Calculated properties

Q: What does DFT (r2SCAN) give for AgAl<sub>6</sub>Zn<sub>5</sub> (Cmmm, orthorhombic)?
A: The ΔE<sub>hull</sub> is 63 meV per atom, the cohesive energy per atom is 2.60 eV per atom, the Fermi-level density of states is 0.29 per eV per atom, the unrenormalised electronic heat capacity coefficient is 8.2 mJ/(mol K²) and the D<sub>calc</sub> is 5.30 g cm⁻³.

In experiments on Bi2O9SrTa2 (Cmc21), the standard entropy is 339.2 J/(mol K) (298.15 K, low-temperature heat capacity).
Task: estimate the DFT (r2SCAN) result for orthorhombic Bi<sub>2</sub>O<sub>9</sub>SrTa<sub>2</sub> (Cmc2<sub>1</sub>, orthorhombic).
Answer: S<sub>vib</sub>(50 K) 35 J/(mol K), S<sub>vib</sub>(100 K) 105 J/(mol K), S<sub>vib</sub>(200 K) 235 J/(mol K), S<sub>vib</sub>(298 K) 337 J/(mol K), S<sub>vib</sub>(600 K) 553 J/(mol K) and S<sub>vib</sub>(1000 K) 724 J/(mol K)

Task: estimate the DFT (r2SCAN) result for Ag3TaS4 (Pmn21).
Answer: isochoric molar heat capacity at 50 K 83.2 J/(mol K), isochoric molar heat capacity at 100 K 128.8 J/(mol K), isochoric molar heat capacity at 200 K 169.6 J/(mol K), isochoric molar heat capacity at 298 K 184.0 J/(mol K), isochoric molar heat capacity at 600 K 195.2 J/(mol K) and isochoric molar heat capacity at 1000 K 198.4 J/(mol K)

Q: What does r2SCAN+rVV10 give for AgCd<sub>2</sub>InSe<sub>4</sub> (I-42m, tetragonal)?
A: The S<sub>vib</sub>(50 K) is 73.6 J/(mol K), the S<sub>vib</sub>(100 K) is 156.8 J/(mol K), the S<sub>vib</sub>(200 K) is 274.4 J/(mol K), the S<sub>vib</sub>(298 K) is 349.6 J/(mol K), the S<sub>vib</sub>(600 K) is 486.4 J/(mol K) and the S<sub>vib</sub>(1000 K) is 587.2 J/(mol K).

Q: What does DFT (r2SCAN) give for Cs4Au7Sn2 (R-3m)?
A: The ΔE<sub>hull</sub> is 0.0 meV per atom, the cohesive energy per atom is 2.98 eV per atom, the Fermi-level density of states is 0.24 per eV per atom, the unrenormalised electronic heat capacity coefficient is 7.3 mJ/(mol K²), the D<sub>calc</sub> is 8.69 g cm⁻³ and the formation energy E<sub>f</sub> calculated with spin–orbit coupling (SOC) is -0.410 eV per atom.

Task: estimate the DFT (r2SCAN) result for BPdRh (Fdd2, orthorhombic).
Answer: ΔE<sub>hull</sub> 0.0 meV per atom, cohesive energy per atom 5.60 eV per atom, Fermi-level density of states 0.42 per eV per atom, unrenormalised electronic heat capacity coefficient 2.94 mJ/(mol K²) and D<sub>calc</sub> 10.09 g cm⁻³

Task: estimate the r2SCAN+rVV10 result for amorphous Al<sub>0.45</sub>Si<sub>0.43</sub>P<sub>0.12</sub>O<sub>1.835</sub> (remark: a learned potential made the glass).
Answer: S<sub>vib</sub> at T = 300 K 1.68 k_B per atom and zero-point energy per atom 99.8 meV per atom

Q: What does DFT (r2SCAN) give for AuInSr<sub>4</sub> (C2/c, monoclinic)?
A: The ΔE<sub>hull</sub> is 64 meV per atom, the cohesive energy per atom is 2.63 eV per atom, the Fermi-level density of states is 0.85 per eV per atom, the unrenormalised electronic heat capacity coefficient is 12.00 mJ/(mol K²), the D<sub>calc</sub> is 4.58 g cm⁻³ and the formation energy E<sub>f</sub> calculated with spin–orbit coupling (SOC) is -0.465 eV per atom.

Task: estimate the r2SCAN+rVV10 result for amorphous SiLaBO<sub>x</sub>N<sub>y</sub> (Si:La:B = 68:26:6, O:N = 55:45) (remark: a learned potential made the glass).
Answer: S<sub>vib</sub> at T = 300 K 1.86 k_B per atom and zero-point energy per atom 95.6 meV per atom

Task: estimate the DFT (r2SCAN) result for nabimusaite (Ca<sub>12</sub>FKO<sub>26</sub>S<sub>2</sub>Si<sub>4</sub>).
Answer: isochoric molar heat capacity at 50 K 120 J/(mol K), isochoric molar heat capacity at 100 K 354 J/(mol K), isochoric molar heat capacity at 200 K 662 J/(mol K), isochoric molar heat capacity at 298 K 828 J/(mol K), isochoric molar heat capacity at 600 K 1030 J/(mol K) and isochoric molar heat capacity at 1000 K 1099 J/(mol K)

Q: What does DFT (r2SCAN) give for Ga12PdTb4 (Im-3m, cubic)?
A: The ΔE<sub>hull</sub> is 0.0 meV per atom, the Fermi-level density of states is 0.19 per eV per atom, the unrenormalised electronic heat capacity coefficient is 7.7 mJ/(mol K²) and the D<sub>calc</sub> is 8.31 g cm⁻³.

Q: What does DFT (r2SCAN) give for FeInSe<sub>3</sub>Zr (Cmcm, orthorhombic)?
A: The ΔE<sub>hull</sub> is 124 meV per atom, the cohesive energy per atom is 4.28 eV per atom, the Fermi-level density of states is 0.24 per eV per atom, the unrenormalised electronic heat capacity coefficient is 3.36 mJ/(mol K²) and the D<sub>calc</sub> is 5.81 g cm⁻³.